DFT results

NbSrO3 (space group #167) was studied in DFT (LDA), where its formation energy from the elements equals -3.23 eV per atom. Ag3IrY4 (space group #166) was studied in DFT (r2SCAN), where its formation energy from the elements equals -0.49 eV per atom.